Sc₅FeSe₆ (P3̄1m, #162)
functional: rev-vdW-DF2
remark: not the ground state
magnetic moment per formula unit: 2.10 μB